DFT results

| Crystal | Space group | Case | Theory | Remark | Defect formation energy with EF halfway between the VBM and CBM [eV] |
|---|---|---|---|---|---|
| O26Si4Sr3Ta6 | P-62m, #189 | H interstitial defect, at the chemical potential limit most favorable to the defect | r²SCAN with HSE06 band edges | - | -0.54 |
| sulvanite-type copper tantalum sulfide | - | W-for-Ta substitution, at the chemical potential limit most favorable to the defect | r²SCAN with HSE06 band edges | - | 0.59 |
| ordered GeSe0.25S0.75 | P-1, #2 | F-for-Se substitution, at the chemical potential limit most favorable to the defect | r²SCAN+rVV10 with HSE06 band edges | further charges may be stable | 1.24 |
| B2C2Mg | Cmce, #64 | Li-for-Mg substitution, 8f position, fractional coordinates 0, 0.22, 0.49, synthesis conditions most favouring the defect | r²SCAN with HSE06 band edges | - | 0.51 |
| Cl9Cs5Nb2S4 | Immm, #71 | Se-for-Cl substitution, 8l site at (0, 0.25, 0.13), under the defect's most favorable growth conditions | r²SCAN+rVV10 with HSE06 band edges | further charges may be stable | 0.90 |
| ordered Ga0.25Al0.75N | Pm, #6 | Ho-for-Ga substitution, at the chemical potential limit most favorable to the defect | r²SCAN with HSE06 band edges | - | 1.94 |
| AlCuHg2Te4 | Pmn2_1, #31 | Li-for-Hg substitution, at the chemical potential limit most favorable to the defect | r²SCAN+rVV10 with HSE06 band edges | - | -0.01 |
| petedunnite (CaO6Si2Zn) | - | H interstitial defect, at the chemical potential limit most favorable to the defect | r²SCAN with HSE06 band edges | - | 1.22 |
| forsterite (Mg2SiO4) | Pnma | O vacancy, site 8d at 0.16 0.53 0.28, in the growth that favours it most | r²SCAN with HSE06 band edges | further charges may be stable | 1.60 |
| AgCdInSe3 | Cm | Ag on Cd's site, in the growth that favours it most | r²SCAN+rVV10 with HSE06 band edges | - | 0.36 |
| ordered Mg0.8Hg0.2S | R3m, #160 | S interstitial, at the chemical potential limit most favorable to the defect | r²SCAN with HSE06 band edges | - | 1.34 |
| N12P6SZn4 | I-43m, #217 | antisite S on the N sublattice, at the chemical potentials of the host's decomposition phases | r²SCAN with HSE06 band edges | - | 3.02 |